Computed values

Crystal  Space group  Theory  Remark  Spin contribution to the Fe magnetic moment [μ_B]  measured
magnetite (Fe3O4)  Fd-3m  r2SCAN+D3  D3 may have made this false  3.61  ordered moment 3.82 μB (single crystal, for Fe, 298 K, A (tetrahedral) site, 1.2% Ti, room temperature uncertain)